C<sub>22</sub>H<sub>14</sub>N<sub>2</sub> in P-1 by HSE06 → calculated band gap 3.2 eV
L12 VCo<sub>3</sub>, (111) in-plane biaxial strain of +2% by HSE06 → calculated band gap 0.0 eV